Calculated properties

At the HSE06 with spin–orbit coupling level, In0.6875Al0.0625Ga0.25As/InAs0.4375P0.5625 on InP(001) shows a conduction band step from the first layer to the second layer of 0.114 eV, a valence band step from the second layer to the first layer of 0.183 eV, a theoretical E_g(first layer) of 0.600 eV and a theoretical E_g(second layer) of 0.896 eV.